At the r2SCAN+rVV10 level, the TbTe (100)/Ba2ZrS4 (001) interface (remark: this method failed a lab check: work of separation) shows a work of separation (WoS) of 0.77 J/m^2.

At the rSCAN level, trigonal AlB2N2Sb (P3m1) shows an optical reflectivity at a wavelength of 589 nm of 14.14 %, a n at 589 nm of 1.695, an Im(ñ) at 589 nm of 0.796, a n at 193 nm of 2.881 and an Im(ñ) at 193 nm of 1.394.

At the HSE06 level, anti-PbCl2-type cesium sulfide shows an optical permittivity ε_opt of 3.66, a refraction index of 1.91, an optical birefringence of 0.027, a normal-incidence reflectance below the band gap of 0.098 and an electronic polarizability volume of 13.1 Å³ per formula unit.

According to r2SCAN, rhombohedral Sc3Mg8 (R-3m) has a fractional change in magnetic moment per fractional change in volume of 1.82 and a bulk modulus of 45.7 GPa.

At the r2SCAN level, orthorhombic SrPtGa (Pnma) shows a wavelength at the reflectance minimum of 460 nm and a reflectivity at the dip of 43 %.

According to r2SCAN and r2SCAN+rVV10, SrV2O2F8 (C2/m) (remark: has imaginary modes) has an optical permittivity ε_opt of 2.42, a refraction index of 1.56, an optical birefringence of 0.030, a normal-incidence reflectance below the band gap of 0.047, an electronic polarizability volume of 14.2 Å³ per formula unit and a highest infrared-active longitudinal optical mode frequency of 1139 cm⁻¹.

According to r2SCAN+rVV10, hexagonal niobium monotelluride (P63/mmc) has a volume of 22 Å³/atom.

At the r2SCAN level, tetragonal Ba2FeReO6 (I4/mmm) shows a mean atomic spin moment of iron including its induced spin density of 3 μB.

At the r2SCAN level, monoclinic Yb2Cr2C3 (C2/m) shows a shear modulus of 58.8 GPa, an elastic modulus of 153 GPa, a lateral contraction ratio ν of 0.30, a crystal density of 8.65 g/cm^3, a bulk modulus of 125 GPa and an elastic anisotropy index Aᵁ of 1.4.

At the r2SCAN level, orthorhombic CaYSiO3N (Pnma) shows a crystal density of 3.69 g/cm^3, an energy relative to competing phases of 119 meV atom⁻¹ and a crystal binding energy relative to isolated atoms of 6.34 eV/atom.

At the r2SCAN+rVV10 level, monoclinic Cs2Ce2PuSe6 (C2/m) shows a nearest-neighbour Pu–Se distance of 2.90 Å, a nearest-neighbour Ce–Se distance of 2.93 Å and a nearest-neighbour Cs–Se distance of 3.62 Å.

According to r2SCAN+rVV10, triclinic C15H13ClI2N2O3 (P-1) has a nearest-neighbour C–Cl distance of 1.74 Å and a nearest-neighbour C–I distance of 2.09 Å.